First-principles data

Crystal, Symmetry, Theory, Magnetic moment [μB/atom]
MnFePt4Ga2, P4/mmm, r2SCAN meta-GGA, 0.98
MnRhNi6, Fmmm, GAM, 1.08